Calculated properties

Formula, Theory, Remark, Result
P-4m2 AlInP2(100) [zincblende (110)] on P-3m1 CaMg2Bi2(0001), r2SCAN+rVV10, -, work per unit area to separate the interface into two free surfaces 0.92 J m⁻²; d_min (film–substrate) 2.46 angstrom; interface dipole 1.23 eV
film of Co(0001) on ScPO4(100), r2SCAN+rVV10, this method failed a lab check: a work of adhesion's change between two substrates, reversible work per unit area to separate the interface into two free surfaces 0.77 J m⁻²; adhesion work (no more than twice the surface energy of the metal) 0.77 J m⁻²; contact angle (CA) 134 degrees
Fm-3m Au(111) on Fd-3m La2Zr2O7(110), r2SCAN+rVV10, this method failed a lab check: work of separation, work per unit area to separate the interface into two free surfaces 0.619 J m⁻²
monoclinic Ba3P14(010)/orthorhombic Ca2SnO4(101), r2SCAN+rVV10, -, work per unit area to separate the interface into two free surfaces 0.95 J m⁻²; d_min (film–substrate) 2.47 angstrom; interface dipole 1.39 eV